First-principles data

r²SCAN+rVV10 predicts that Sr4Bi2S (Cmce) (remark: without LO-TO splitting) has a top zone-centre optical mode of 309 cm⁻¹.
r²SCAN+rVV10 predicts that C12H12Ag2N8Zn (P-421c) has a convex hull distance ΔE_hull of 181 meV/atom, an atomization energy per atom of 4.79 eV/atom and a density of 2.40 g/cm3.
RPBE predicts that the TmNiB4 (2 1 1) surface (Pbam) has an E_ads(S) from RPBE of -2.06 eV.
r²SCAN+U gives Ba2ScMoO6 (I4/mmm) a shear elastic modulus of 89.5 GPa, a Young's modulus (Y) of 226 GPa, a negative ratio of transverse to axial strain of 0.26, a density of 6.17 g/cm3, an incompressibility K of 158 GPa and a Ranganathan–Ostoja-Starzewski anisotropy index of 0.11.
r2SCAN predicts that HfSeH2 (R3m) has a theoretical smallest direct gap of 1.014 eV.
HSE06 gives FeGe2 (Fmmm) an enthalpy of formation of 0.1 eV/atom.
r²SCAN+rVV10 gives a rhombohedral CdCl2(0001)/hexagonal InGaO3(10-10) junction, lattice match 3 a W_sep of 0.277 J/m2, a shortest interfacial contact distance of 3.12 Å and an interface dipole barrier of -0.265 eV.
r2SCAN gives the ordered Hf0.5Ti0.5Pd (1 0 0) surface (I4/mmm) a work function of 3.9 eV.
HSE06 gives Cr substituting for Te (site 5 of 5) in Ga7Te10 (R32) (1 in 20) an a of 14.38 Å, a length of lattice vector c of 17.81 Å, a ⟨d_NN⟩ (dopant site, 3-fold coordination) of 2.805 Å and a volume change per atom of -4.459 %.
LDA gives ordered ZnS0.25Se0.5Te0.25 (Pmm2) (under 2 GPa) a theoretical smallest direct gap of 0.871 eV.
r²SCAN+rVV10 predicts that a rhombohedral Ti5Al2C3(0001)/MAX-phase Ti2AlN(0001) junction has a W_sep of 4.90 J/m2, a shortest interfacial contact distance of 2.82 Å and a work function difference (film minus the substrate) of -0.538 eV.
r2SCAN gives Cr2Ru3Ir3 (Pm) a volume per atom of 14 Å3/atom.